Simulation summary

formula  symmetry  functional  result
Bi2TbO4Cl  P4/mmm  r²SCAN  static dielectric constant ε0 25
U2CeLi6N6  P-3  r²SCAN  Ce 5d contribution to N(EF) in states per eV per Ce atom 0.20; Ce 4f contribution to N(EF) in states per eV per Ce atom 1.34; U 6d contribution to N(EF) in states per eV per U atom 0.12; U 5f contribution to N(EF) in states per eV per U atom 1.54; N 2p contribution to N(EF) in states per eV per N atom 0.024